Calculated properties

formula & space group & method & result \\
\hline
Ta$_5$As$_4$ & I4/m, #87 & DFT (r2SCAN) & states at the Fermi level per eV per atom of its element (Ta 5d) 0.41; states at the Fermi level per eV per atom of its element (As 4s) 0.008; states at the Fermi level per eV per atom of its element (As 4p) 0.11 \\
RuPtGa2 & P4/mmm & DFT (r2SCAN) & states at the Fermi level per eV per atom of its element (Ru 4d) 0.27; states at the Fermi level per eV per atom of its element (Pt 5d) 0.23; states at the Fermi level per eV per atom of its element (Ga 4s) 0.053; states at the Fermi level per eV per atom of its element (Ga 4p) 0.12 \\
Dy$_2$Pt$_7$In$_{16}$ & Cmmm, #65 & DFT (r2SCAN) & states at the Fermi level per eV per atom of its element (Dy 5d) 0.72; states at the Fermi level per eV per atom of its element (Pt 5d) 0.21; states at the Fermi level per eV per atom of its element (In 5s) 0.060; states at the Fermi level per eV per atom of its element (In 5p) 0.34 \\
NbRuPd & C2/m, #12 & DFT (r2SCAN) & states at the Fermi level per eV per atom of its element (Nb 4d) 0.58; states at the Fermi level per eV per atom of its element (Ru 4d) 0.44; states at the Fermi level per eV per atom of its element (Pd 4d) 0.28 \\
ordered Ta$_{2.5}$Nb$_{0.5}$C$_2$ & C2/m, #12 & DFT (r2SCAN) & states at the Fermi level per eV per atom of its element (Ta 5d) 0.33; states at the Fermi level per eV per atom of its element (Nb 4d) 0.35; states at the Fermi level per eV per atom of its element (C 2p) 0.064 \\
NaBaPt$_2$Pb$_4$ & Amm2, #38 & DFT (r2SCAN) & states at the Fermi level per eV per atom of its element (Ba 5d) 0.34; states at the Fermi level per eV per atom of its element (Pt 5d) 0.20; states at the Fermi level per eV per atom of its element (Pb 6s) 0.045; states at the Fermi level per eV per atom of its element (Pb 6p) 0.37 \\
La$_5$AuSn$_2$ & Pbam, #55 & DFT (r2SCAN) & states at the Fermi level per eV per atom of its element (La 5d) 0.71; states at the Fermi level per eV per atom of its element (La 4f) 0.071; states at the Fermi level per eV per atom of its element (Au 5d) 0.057; states at the Fermi level per eV per atom of its element (Sn 5s) 0.010; states at the Fermi level per eV per atom of its element (Sn 5p) 0.18 \\
NbV2Ru & P4/mmm & DFT (r2SCAN) & states at the Fermi level per eV per atom of its element (Nb 4d) 0.38; states at the Fermi level per eV per atom of its element (V 3d) 0.48; states at the Fermi level per eV per atom of its element (Ru 4d) 0.28 \\
BaLa$_3$Au$_4$ & Pm, #6 & DFT (r2SCAN) & states at the Fermi level per eV per atom of its element (Ba 5d) 0.93; states at the Fermi level per eV per atom of its element (La 5d) 1.33; states at the Fermi level per eV per atom of its element (La 4f) 0.15; states at the Fermi level per eV per atom of its element (Au 5d) 0.058 \\
Ta4Nb2Zn3C3 & C2/c & DFT (r2SCAN) & states at the Fermi level per eV per atom of its element (Ta 5d) 0.39; states at the Fermi level per eV per atom of its element (Nb 4d) 0.51; states at the Fermi level per eV per atom of its element (Zn 3d) 0.009; states at the Fermi level per eV per atom of its element (C 2p) 0.028 \\
YFe2SiC & Cmcm & DFT (r2SCAN) & states at the Fermi level per eV per atom of its element (Y 4d) 0.27; states at the Fermi level per eV per atom of its element (Fe 3d) 0.52; states at the Fermi level per eV per atom of its element (Si 3p) 0.18; states at the Fermi level per eV per atom of its element (C 2p) 0.15 \\
CrPd$_{14}$Au & P4/mmm, #123 & DFT (r2SCAN) & states at the Fermi level per eV per atom of its element (Cr 3d) 1.80; states at the Fermi level per eV per atom of its element (Pd 4d) 1.36; states at the Fermi level per eV per atom of its element (Au 5d) 0.30 \\
SrLaPd$_2$ & P2$_1$/m, #11 & DFT (r2SCAN) & states at the Fermi level per eV per atom of its element (Sr 4d) 0.52; states at the Fermi level per eV per atom of its element (La 5d) 0.94; states at the Fermi level per eV per atom of its element (La 4f) 0.074; states at the Fermi level per eV per atom of its element (Pd 4d) 0.11 \\
Pt6GaSi & I-42m & DFT (r2SCAN) & states at the Fermi level per eV per atom of its element (Pt 5d) 0.62; states at the Fermi level per eV per atom of its element (Ga 4s) 0.10; states at the Fermi level per eV per atom of its element (Ga 4p) 0.092; states at the Fermi level per eV per atom of its element (Si 3p) 0.087 \\
Ti2NiB2 & P4/mbm & DFT (r2SCAN) & states at the Fermi level per eV per atom of its element (Ti 3d) 0.84; states at the Fermi level per eV per atom of its element (Ni 3d) 0.61; states at the Fermi level per eV per atom of its element (B 2p) 0.13 \\
SrNi2Pt & R-3m & DFT (r2SCAN) & states at the Fermi level per eV per atom of its element (Sr 4d) 0.11; states at the Fermi level per eV per atom of its element (Ni 3d) 0.79; states at the Fermi level per eV per atom of its element (Pt 5d) 0.57 \\